Simulation summary

MS1 predicts that FePd8 (space group I4/mmm) (no spin) (remark: doubtful: it includes the strain energy of another functional's geometry) has an energy difference E − E(FM start) of 1893 meV per Fe atom.